r²SCAN+rVV10 predicts that bismuth telluride (0001) (R-3m) deposited on lanthanum aluminate (01-12) (R-3c) has a shortest interatomic distance across the interface of 2.05 Å.
rVV10 predicts that nickel(II) perrhenate (NiRe2O8) (space group P-3m1) (+3% biaxial strain parallel to (0001)) has a V/N of 15 Å³ per atom.
r2SCAN meta-GGA predicts that ZnWO4 (space group P2/c) has a maximum phonon wavenumber of 912 cm^-1, an arithmetic mean of the phonon frequencies of 378 cm^-1, a Debye temperature θ_D from the average phonon frequency of 726 K, a widest gap in the phonon density of states of 0 cm^-1, a phonon zero-point energy E_ZP of 70.3 meV per atom and a constant-volume specific heat (Cv, 298 K) of 0.356 J g⁻¹ K⁻¹.
r2SCAN meta-GGA gives Sc8Ti (space group I4/mmm) a density of states at the Fermi level of 1.05 per eV per atom.